{"compound": "YGeBr₂Cl₃", "space_group": "P2₁/m, #11", "method": "r2SCAN+D4", "conventional cell volume (14 atoms) [Å³]": 412.6}
{"compound": "Ag4AuCuSn2", "space_group": "Amm2", "method": "DFT (r2SCAN)", "conventional cell volume (16 atoms) [Å³]": 292.0}
{"compound": "2H epsilon-gallium monoselenide", "method": "CHGNet 0.3.0+D3(BJ) (machine-learned potential)", "conventional cell volume [Å³]": 190.3, "number of atoms in the cell": 8}
{"compound": "Ruddlesden-Popper MoSr₂O₄", "method": "DFT (PBEsol)", "conventional cell volume (14 atoms) [Å³]": 193.3}
{"compound": "Ti₂ZrHfO₈", "space_group": "Cm, #8", "method": "DFT (PBEsol)", "conventional cell volume (24 atoms) [Å³]": 305.8, "volume per atom [Å³]": 12.74}
{"compound": "Pb₂Cr₃Mo₃", "space_group": "R32, #155", "method": "DFT (r2SCAN)", "remark": "doubtful", "conventional cell volume (hexagonal axes) [Å³]": 406.5, "number of formula units Z": 3}
{"compound": "TeSe₃", "space_group": "P3₁21, #152", "method": "PBE+D3(BJ)", "conventional cell volume (12 atoms) [Å³]": 317.9}
{"compound": "Ni5Pt2GaSi2", "space_group": "P4/mbm", "method": "DFT (r2SCAN)", "conventional cell volume [Å³]": 242.2, "number of atoms in the cell": 20}
{"compound": "GeSiO₄", "space_group": "Ima2, #46", "method": "rigid-ion Morse (force field)", "conventional cell volume [Å³]": 508.2, "number of formula units Z": 4, "volume per atom [Å³]": 21.17}
{"compound": "Zr₂CuO₅", "space_group": "I4/m, #87", "method": "DFT (r2SCAN)", "conventional cell volume (Z = 4) [Å³]": 350.7}
{"compound": "CuPbF₆", "space_group": "P1̄, #2", "method": "r2SCAN+rVV10", "conventional cell volume (Z = 1) [Å³]": 105.2, "volume per atom [Å³]": 13.15}
{"compound": "AuAg₃Cl₄", "space_group": "I4/mmm, #139", "method": "DFT (PBE)", "conventional cell volume [Å³]": 356.5, "number of formula units Z": 2}